Calculated properties

Formula & Space group & Case & Functional & Result \\
\hline
tetragonal Ba$_2$VO$_4$ (001) surface & I4/mmm & 6.6 Å thick film & HSE06 & largest on-site spin moment 0.979 Bohr magnetons \\
orthorhombic Ca$_2$Pt$_2$Si & Fdd2 & - & r2SCAN & computed fundamental gap including spin–orbit effects 0.00 eV \\
h-YInO$_3$ & - & - & r2SCAN shifted to the HSE06 gap & photon energy hν at the 1 per micron onset of direct absorption 3.91 eV; computed absorption onset energy minus bandgap 0.34 eV; photon energy hν at the 10 per micron onset of direct absorption 4.55 eV; α$_{dir}$(589 nm) 0.00 per μm; limiting efficiency of a 0.5-micrometre-thick solar cell based on the direct absorption spectrum 0.1 % \\
PuMo2Si2C & P4/mmm & - & r2SCAN & lightness in the CIE L*a*b* color space 77; CIE a* -1; b* 2; C* value in CIELAB color space 2 \\